Simulation summary

compound; space group; system; method; remark; result
monoclinic Se10Sn4Ti; C2/m, #12; free-standing 2D crystal, 2-layer stack; HISS; doubtful: this k-mesh is coarse for a metal; surface electron affinity 5.54 eV
cubic FeN2Na3; Ia-3, #206; -; DFT-r2SCAN; -; magnetization M 0.00 Bohr magnetons per atom
SnWO4; Ama2; -; r²SCANh; -; total (electronic + ionic) dielectric constant 81.7
hexagonal CaGa2P2; P6_3/mmc, #194; -; r²SCAN+rVV10; -; magnetization M 0.00 Bohr magnetons per atom